DFT results

With DFT-PBEsol, we obtain for Fe3Sn2Pb [P-6m2] (remark: another spin order may be lower) a M_tot of 5.67 μB per formula unit. Calculations on NaGeBr3 [No. 63] with r2SCAN+rVV10 yield a M_tot of 0.00 μB per formula unit. Calculations on GdPt2Sn [No. 194] with r2SCAN+rVV10 (remark: the magnetic order is undecided) yield a M_tot of 7.19 μB per formula unit. Calculations on Sn5Te4Se [No. 87] with r2SCAN+rVV10 yield a M_tot of 0.00 μB per formula unit. With hybrid DFT (HSE06), we obtain for CsNbF6 [No. 225] a M_tot of 0.00 μB per formula unit. With DFT (r2SCAN), we obtain for Tl4SiO4 [No. 86] a M_tot of 0.00 μB per formula unit. With r2SCAN+rVV10, we obtain for NaLi5LaSb3 [No. 160] a M_tot of 0.00 μB per formula unit. Calculations on Li2AcSi2 [I4/mmm] with DFT (r2SCAN) yield a M_tot of 0.00 μB per formula unit. Calculations on BaMg5Sb4 [No. 164] with DFT (r2SCAN) yield a M_tot of 0.00 μB per formula unit. With PBE+U, we obtain for NaMn5F12 [No. 65] (remark: another spin order may be lower) a M_tot of 23.99 μB per formula unit. Calculations on NaClO4 [I41/a] with DFT (r2SCAN) yield a M_tot of 0.00 μB per formula unit. Calculations on Sm2MnN3 [No. 71] with DFT-PBE (remark: 4f moments left out) yield a M_tot of 0.00 μB per formula unit. With DFT (r2SCAN), we obtain for Lu2Ni9AlH [No. 38] a M_tot of 1.73 μB per formula unit. Calculations on Ag7V2O2Cl9 [No. 71] with r2SCAN+U+rVV10 yield a M_tot of 0.00 μB per formula unit. With revPBE, we obtain for CoFe3B4 [No. 6] (remark: other calculations of this phase find no net moment) a M_tot of 3.48 μB per formula unit. Calculations on La3ZrPd12 [No. 123] with DFT (r2SCAN) yield a M_tot of 0.00 μB per formula unit. With DFT (r2SCAN), we obtain for AlTiN2 [R-3m] a M_tot of 0.00 μB per formula unit. With DFT-PBEsol, we obtain for LaPt2Be2C [No. 139] a M_tot of 0.00 μB per formula unit. With DFT (r2SCAN), we obtain for NbV3Ga2 [C2/m] a M_tot of 0.00 μB per formula unit. With r2SCAN+rVV10, we obtain for AgInOF2 [No. 62] a M_tot of 0.00 μB per formula unit. With hybrid DFT (HSE06), we obtain for NaTaW3O12 [No. 15] a M_tot of 0.00 μB per formula unit. Calculations on AgRu(SO4)2 [No. 12] with DFT (r2SCAN) yield a M_tot of 0.00 μB per formula unit. With hybrid DFT (HSE06), we obtain for CaCuFeP2 [No. 119] (remark: not the ground state) a M_tot of 2.66 μB per formula unit. With r2SCAN+rVV10, we obtain for SnPBr [No. 76] a M_tot of 0.00 μB per formula unit. With r2SCAN+U, we obtain for MnTiF5 [C2/c] a M_tot of 0.00 μB per formula unit. Calculations on CuTiO3 [No. 2] with DFT-PBEsol yield a M_tot of 0.00 μB per formula unit. Calculations on monoclinic Cr3Se4 with hybrid DFT (HSE06) yield a M_tot of 10.00 μB per formula unit. Calculations on TiCrH3 [P4/nmm] with DFT (r2SCAN) yield a M_tot of 0.00 μB per formula unit. With DFT (r2SCAN), we obtain for ZrZnGa2 [No. 123] a M_tot of 0.00 μB per formula unit. With hybrid DFT (HSE06), we obtain for TlY3N2 [P63/mmc] a M_tot of 0.00 μB per formula unit. With revPBE, we obtain for HfWTi2O8 [C222] (remark: another spin order may be lower) a M_tot of 1.75 μB per formula unit. Calculations on SrAlAs [No. 62] with DFT (r2SCAN) yield a M_tot of 0.00 μB per formula unit.